Formula	Theory	Remark	κ_min (Cahill-Pohl, 300 K) [W/(m·K)]	Cahill–Pohl κ_min(T → ∞) [W/(m·K)]	Longitudinal sound velocity [km/s]	Shear sound velocity [km/s]
Ta₂O₅-Al₂O₃-HfO₂ glass (38.4 mol% Ta₂O₅ and 21.6 mol% Al₂O₃, balance HfO₂)	r2SCAN+rVV10	a learned potential made the glass	0.87	0.95	4.48	2.45